DFT results

Q: What does r2SCAN+U and HSE06 give for GaScNiO4 (Imma)?
A: The largest ωLO among the polar modes is 733 cm-1.

Q: What does r2SCAN and HSE06 give for spinel Cr2MnS4 (Fd-3m)?
A: The largest ωLO among the polar modes is 390 cm-1.

Q: What does r2SCAN+U and HSE06 give for cubic perovskite MnSrO3?
A: The largest ωLO among the polar modes is 795 cm-1.

Q: What does DFT (r2SCAN) give for Ag2CdSiS4 (Pmn21)?
A: The largest ωLO among the polar modes is 542 cm-1.

Q: What does r2SCAN and r2SCAN+rVV10 give for InYSe3 (R3m)?
A: The largest ωLO among the polar modes is 266 cm-1.

Q: What does r2SCAN+U and HSE06 give for Cr2BaO4 (Pmmn)?
A: The largest ωLO among the polar modes is 678 cm-1.

Q: What does r2SCAN and r2SCAN+rVV10 give for La4N2S3 (C2/m)?
A: The largest ωLO among the polar modes is 607 cm-1.

Task: estimate the DFT (r2SCAN) result for HP2-SiS2 (P21/c).
Answer: largest ωLO among the polar modes 626 cm-1

Task: estimate the DFT (r2SCAN) result for Ga4CaO7 (C2/c).
Answer: largest ωLO among the polar modes 833 cm-1

Q: What does r2SCAN and HSE06 give for double perovskite OsPr2LiO6?
A: The largest ωLO among the polar modes is 689 cm-1.

Q: What does r2SCAN+U and PBEsol+U give for VO2(A) (P4/ncc)?
A: The largest ωLO among the polar modes is 919 cm-1.

Q: What does DFT (r2SCAN) give for Hf3Ca2S8 (C2/m)?
A: The largest ωLO among the polar modes is 368 cm-1.

Task: estimate the DFT (r2SCAN) result for Cd2OS (I-42d).
Answer: largest ωLO among the polar modes 447 cm-1

Task: estimate the DFT (r2SCAN) result for B3 BeTe.
Answer: largest ωLO among the polar modes 497 cm-1

Q: What does r2SCAN+rVV10 and HSE06 give for Cu2O3H3Cl (P21/m)?
A: The largest ωLO among the polar modes is 3643 cm-1.

Q: What does r2SCAN and r2SCAN+rVV10 give for In2Zn3S6 (P3m1)?
A: The largest ωLO among the polar modes is 404 cm-1.

Q: What does DFT (r2SCAN) give for Ca2H3Br (P-3m1)?
A: The largest ωLO among the polar modes is 1149 cm-1.

Task: estimate the r2SCAN and r2SCAN+rVV10 result for ZnBa2Te2F2 (P-4m2).
Answer: largest ωLO among the polar modes 331 cm-1

Q: What does DFT (r2SCAN) give for ZrOSe (P213)?
A: The largest ωLO among the polar modes is 571 cm-1.

Q: What does r2SCAN and r2SCAN+rVV10 give for InBiBa2Se5 (Cmc21)?
A: The largest ωLO among the polar modes is 238 cm-1.

Q: What does DFT (r2SCAN) give for SnGe2O6 (C2/c)?
A: The largest ωLO among the polar modes is 1005 cm-1.

Task: estimate the r2SCAN+U and HSE06 result for K2VO(P2O7) (P4bm).
Answer: largest ωLO among the polar modes 1271 cm-1

Task: estimate the DFT (r2SCAN) result for ScCaF5 (C2/c).
Answer: largest ωLO among the polar modes 674 cm-1

Task: estimate the r2SCAN+U and HSE06 result for CoLi3Na2O4 (Pnnm).
Answer: largest ωLO among the polar modes 775 cm-1